First-principles data

| compound | symmetry | theory | remark | result | experiment |
|---|---|---|---|---|---|
| La3Re2O10 | C2/m | r²SCAN | - | energy above the ground-state hull 0.0 meV/atom; crystal binding energy relative to isolated atoms 6.54 eV per atom; calculated density 7.87 g cm⁻³; formation energy with SOC -2.848 eV per atom | - |
| BaFe2(P2O7)2 | C2/c | r2SCAN+U | - | energy above the ground-state hull 8 meV/atom; calculated density 3.76 g cm⁻³ | - |
| C3H7NO5 | P21/c | r2SCAN+rVV10 | - | energy above the ground-state hull 92 meV/atom; crystal binding energy relative to isolated atoms 4.50 eV per atom; calculated density 1.75 g cm⁻³ | - |
| PbOsF6 | P-1 | r²SCAN | - | energy above the ground-state hull 76 meV/atom; crystal binding energy relative to isolated atoms 4.16 eV per atom; calculated density 6.73 g cm⁻³; formation energy with SOC -2.099 eV per atom | - |
| Rb2LiYBr6 elpasolite | - | r2SCAN+rVV10 | - | energy above the ground-state hull 11 meV/atom; crystal binding energy relative to isolated atoms 3.69 eV per atom; calculated density 3.87 g cm⁻³ | Rb2LiYBr6 (phase not stated): density 3.8 g/cm³ (Ce-doped) |
| C9H8N2O | P21 | r2SCAN+rVV10 | - | energy above the ground-state hull 211 meV/atom; crystal binding energy relative to isolated atoms 5.12 eV per atom; calculated density 1.52 g cm⁻³ | - |
| Cs2IrTe3O12 | C2/m | r²SCAN | - | energy above the ground-state hull 0.0 meV/atom; crystal binding energy relative to isolated atoms 4.02 eV per atom; calculated density 6.48 g cm⁻³; formation energy with SOC -1.268 eV per atom | - |
| CsCdUBr6 | P312 | r2SCAN+U | - | energy above the ground-state hull 36 meV/atom; calculated density 4.15 g cm⁻³ | - |
| RbNa2TiF6 | Pnnm | r2SCAN+U | - | energy above the ground-state hull 56 meV/atom; calculated density 3.20 g cm⁻³ | - |
| Bi2ZnPdO6 | R3 | r²SCAN | - | energy above the ground-state hull 40 meV/atom; crystal binding energy relative to isolated atoms 3.82 eV per atom; calculated density 9.00 g cm⁻³; formation energy with SOC -1.011 eV per atom | - |
| PrDyS3 | Pnma | r²SCAN | 4f levels left out | energy above the ground-state hull 1 meV/atom; calculated density 5.77 g cm⁻³ | - |
| Sr5Si2P6 | Pbam | r2SCAN+rVV10 | - | energy above the ground-state hull 58 meV/atom; crystal binding energy relative to isolated atoms 4.19 eV per atom; calculated density 3.52 g cm⁻³ | - |
| Ac6PuO12 | R-3 | r²SCAN | - | energy above the ground-state hull 0.0 meV/atom; crystal binding energy relative to isolated atoms 6.60 eV per atom; calculated density 8.62 g cm⁻³; formation energy with SOC -3.541 eV per atom | - |
| La3CuO6 | Cmc21 | r²SCAN | - | energy above the ground-state hull 85 meV/atom; crystal binding energy relative to isolated atoms 6.16 eV per atom; calculated density 6.05 g cm⁻³ | - |
| Li4CuNi3O8 | C2/m | r2SCAN+U | - | energy above the ground-state hull 37 meV/atom; calculated density 4.81 g cm⁻³ | - |
| K2RuTe3O12 | R-3m | r²SCAN | - | energy above the ground-state hull 0.0 meV/atom; crystal binding energy relative to isolated atoms 4.02 eV per atom; calculated density 4.87 g cm⁻³; formation energy with SOC -1.296 eV per atom | - |